YGeNO2 (I212121) was studied in GGA-PBEsol, where its effective mass of electrons equals 0.39 m_e.

At₂Zn (P4₂/nmc) was studied in r2SCAN+rVV10, where its effective mass of electrons equals 0.16 m_e.